Crystal & Space group & Functional & Result \\
\hline
K2IF5 & P-1 & r²SCAN & energy above hull 37 meV/atom; cohesive energy 3.15 eV/atom; density 3.20 g/cm³; formation energy with spin-orbit coupling -2.235 eV/atom \\
UGeI6 & C2/m & r2SCAN+rVV10 & energy above hull 25 meV/atom; cohesive energy 3.10 eV/atom; density 5.44 g/cm³ \\
CaLaCuSe$_{2}$S & Cmcm, No. 63 & r²SCAN & energy above hull 74 meV/atom; cohesive energy 4.78 eV/atom; density 4.99 g/cm³ \\
NpI$_{2}$F & R3m, No. 160 & r2SCAN+rVV10 & energy above hull 0.0 meV/atom; cohesive energy 4.56 eV/atom; density 7.01 g/cm³; formation energy with spin-orbit coupling -2.314 eV/atom \\